Computed values

Within r2SCAN meta-GGA, BaTiO2(O2) (P4bm) is found to have a net spin moment of 0.00 Bohr magnetons per atom.

CrSeBr (C2/m, no. 12) (on the lattice of CrTeBr) was studied in HSE06 hybrid DFT, where its net spin moment equals 1.00 Bohr magnetons per atom.

TlNpTiCl6 (P-31c) was studied in r²SCAN+U, where its net spin moment equals 0.00 Bohr magnetons per atom.

Ag3PuCl2F6 (C2/m, no. 12) was studied in r²SCAN+U, where its net spin moment equals 0.25 Bohr magnetons per atom.

Within HSEsol, a (11-20) slab of CoAuIn (P3m1, no. 156) (4.4 Å film) is found to have a net spin moment of 0.63 Bohr magnetons per atom.

GeSe3 (Cmce, no. 64) was studied in r²SCAN+rVV10, where its net spin moment equals 0.00 Bohr magnetons per atom.

Cu2MgSiTe4 (Pc, no. 7) was studied in r²SCAN+rVV10, where its net spin moment equals 0.00 Bohr magnetons per atom.

Within r2SCAN meta-GGA, SrAg(SO4)2 (P-1) is found to have a net spin moment of 0.00 Bohr magnetons per atom.